DFT results

[r2SCAN] Ca2Rh2Zn (Immm) (remark: metallic, and in good metals electrons carry most of the heat): B/G = 2.68, speed of longitudinal sound waves = 4.58 km s⁻¹, transverse elastic wave velocity v_t = 2.29 km s⁻¹, Debye sound velocity v_D = 2.56 km s⁻¹, Debye temperature = 281 K, κ_ph,min = 0.69 W m-1 K-1
[r²SCAN+U] MgCoMn3O8 (C2/m, #12): magnetisation μ_0M = 0.66 T
[r2SCAN] ZnInPS (R3m, #160), temp. 600 K: median heat-carrier MFP = 73 nm, median group velocity v_g of the heat carriers = 2.5 km s⁻¹, thermal-conductivity-weighted median phonon lifetime = 26 ps
[r²SCAN+rVV10 shifted to the HSE06 gap] K2CaUS4 (P2/m, #10): refractive index (589 nm, 39° from c) = 2.03, RI at 589 nm (vibration direction 21° from a) = 2.16, refractive index at 589 nm for light polarized along b = 2.26
[PBEsol] BaSrSnTe3 (C2/m, #12): low-frequency dielectric constant = 23.9
[HSE06] ordered Hf0.5Zr0.5O2 (Pc, #7), gallium substitutional on hafnium neighboring a lanthanum substitutional on zirconium, ordered alloy phase (remark: the host may rearrange around Ga_Hf–La_Zr(0)): complex binding energy for (Ga_Hf–La_Zr)^× from Ga_Hf^× + La_Zr^× (isolated defects minus complex) = 1.45 eV
[r²SCAN+rVV10] (100)-oriented ordered MgTe0.2Se0.8 surface (I-4m2, #119), outermost layer Mg5TeSe4, subsurface Mg5TeSe4, from the bulk band edges: surface electron affinity χ = 3.39 eV
[r2SCAN] Bi2O2(SO3) (P1, #1): energy above the convex hull = 102 meV/atom, E_coh per atom = 4.02 eV atom⁻¹, D_calc = 7.58 g cm⁻³, ΔE_f with SOC = -1.193 eV atom⁻¹
[r2SCAN] SrMg2Al (Cmcm): plasma frequency = 3.56 eV, root-mean-square Fermi velocity = 5.32 ×10⁵ m/s, λ × ρ_0 = 22.1 ×10⁻¹⁶ Ω m², smallest principal plasma frequency = 2.83 eV, largest principal plasma frequency = 4.14 eV, ρλ product along the best axis = 17.8 ×10⁻¹⁶ Ω m²
[r²SCAN+U+rVV10] CoMoTeO6 (P2_12_12, #18): calculated energy gap = 2.72 eV
[r2SCAN] (001)-oriented DyZn2 surface (Imma, #74), outermost layer 2 Zn, subsurface Dy: isotropic surface stress f (tensile positive) = 0.1 N/m
[DD-RSH-CAM] CaMgSi (calcium magnesium silicide) (Pnma, #62), hydrogen at an interstitial site (remark: further charges may be stable): ε(-1/+1) − E_v = 0.02 eV, E_c − ε(-1/+1) = 0.18 eV
[HSE06] BaZrN2 (R-3m, #166): C44 = 79.14 GPa, Hill-averaged Poisson ratio = 0.236, v_L (polycrystal) = 6.452 km s⁻¹, S-wave velocity of the polycrystalline material = 3.792 km s⁻¹, Debye temperature from elastic wave velocities = 499.6 K
[HSE06 + SOC] AlP/GaAs interface, pseudomorphic on GaAs(110): CBO (second layer − the first layer) = 0.179 eV, VBO (first layer − the second layer) = -0.923 eV, calculated energy gap of the first layer = 2.05 eV, calculated energy gap of the second layer = 1.30 eV
[r2SCAN] YMg3Ag2 (C2/m, #12): bandwidth of hyperbolic dispersion = 0.00 eV, mean ε2 over 800–2500 nm (interband only, no Drude term) = 45
[r2SCAN] KLuO2 (R-3m, #166), temperature: 300: largest eigenvalue of κ_lat (r2SCAN, phonon BTE, T = 300 K) = 13.10 W m-1 K-1, isotope-pure κ_ph at T = 300 K, averaged over directions (BTE, r2SCAN) = 10.20 W m-1 K-1, proportion of heat-carrying phonon scattering due to four-phonon interactions in an r2SCAN BTE calculation at 300 K = 8.3 %, phonon mean free path at 50% cumulative lattice thermal conductivity at 300 K (BTE, r2SCAN) = 35.4 nm, r2SCAN phonon thermal conductivity in the a direction at 300 K from Boltzmann transport theory = 13.10 W m-1 K-1, phonon thermal conductivity along b at 300 K from r²SCAN Boltzmann transport calculations = 13.10 W m-1 K-1
[HSE06] AgCdAlTe3 (I-42d, #122): calculated energy gap = 1.74 eV
[r²SCAN+rVV10 with HSE06 band edges] C2/c Y2SiO5 (10-1)/P3_121 Te (10-10) interface: VBO (film − the substrate) = -3.09 eV, CBO (film − the substrate) = 3.06 eV
[r2SCAN] Ti3FeRh2 (Cmmm, #65): abs. cross section per particle volume (small sphere in water, 400–700 nm) = 12 μm²/μm³, abs. cross section per particle volume (small sphere in water, 700–1350 nm) = 5.3 μm²/μm³
[r²SCAN+rVV10] K2NiVSe4 (Fddd, #70): number of electrons in occupied 3p states per K atom = 6.0, potassium 3p band centre (filled states only, valence band top at zero) = -14.21 eV, number of electrons in occupied 3d states per Ni atom = 8.7, nickel 3d band centre (filled states only, valence band top at zero) = -2.00 eV, number of electrons in occupied 3d states per V atom = 3.9, vanadium 3d band centre (filled states only, valence band top at zero) = -2.55 eV
[PBEsol] Zn3In2Se6 (R3, #146): formation enthalpy = -0.58 eV atom⁻¹
[r2SCAN] alpha-MgPd3 (I4/mmm), (001) surface, ending in MgPd over 2 Pd and, on the other side, ending in 2 Pd over MgPd: mean surface energy γ = 1.60 J/m^2, mean tensile surface stress τ (in-plane average) = 2.0 N/m
[GFN1-xTB (tight binding)] AlB4N5 (I-4, #82): frequency of the lowest Γ-point optical mode (negative values denote imaginary frequencies) = 383.3 cm-1
[HSE06+D3] Hf2TiPtS8 (P2/m, #10): calculated energy gap = 1.37 eV
[GAM] Lu2SnCl2 (P-3m1, #164), free-standing 2D crystal, number of layers: 2: DOS near E_F (about ±0.2 eV) = 0.276 states/eV per atom
[r²SCAN with HSE06 band edges] orthorhombic aluminum molybdate, aluminum interstitial (remark: further charges may be stable): PL FWHM (300 K, electron capture, initial charge +3) = 0.74 eV
[r²SCAN+rVV10] MnN2O2 (P2_1/m, #11): energy above the convex hull = 96 meV/atom, E_coh per atom = 4.92 eV atom⁻¹, D_calc = 2.47 g cm⁻³
[r2SCAN] ScAlPAs (R3m): frequency of the lowest Γ-point optical mode (negative values denote imaginary frequencies) = 34.41 cm-1, mean high-frequency relative permittivity = 8.124, orientationally averaged refractive index in the long-wavelength limit = 2.850
[r2SCAN] Ni3Ga2Al (P-3m1): shear modulus = 60.7 GPa, Young's modulus E = 163 GPa, Poisson's coefficient ν = 0.35, D_calc = 8.00 g cm⁻³, bulk modulus of elasticity = 177 GPa, universal anisotropic index = 3.6
[r2SCAN] Li2PbSnS2Se2 (C2, #5): mean high-frequency relative permittivity = 6.989, orientationally averaged refractive index in the long-wavelength limit = 2.644
[HSE06 + SOC] zinc blende aluminum arsenide, p-type carriers: Seebeck coefficient (1e+18 cm⁻³ doping, 300 K) = 491 uV/K, Seebeck coefficient (1e+19 cm⁻³ doping, 300 K) = 297 uV/K, Seebeck coefficient (1e+20 cm⁻³ doping, 300 K) = 133 uV/K, Seebeck coefficient (1e+21 cm⁻³ doping, 300 K) = 49 uV/K
[LDA] FeTaTe3 (P21/m), spins alternating (010) planes: DOS near E_F (about ±0.2 eV) = 0.644 states/eV per atom, maximum local spin moment = 1.736 μ_B